First-principles data

Within MACE-MPA-0 (machine-learned potential), NbCoCu4 (space group F-43m) is found to have a unit-cell volume (24 atoms) of 303.7 Å³ and a volume per atom of 12.65 Å³.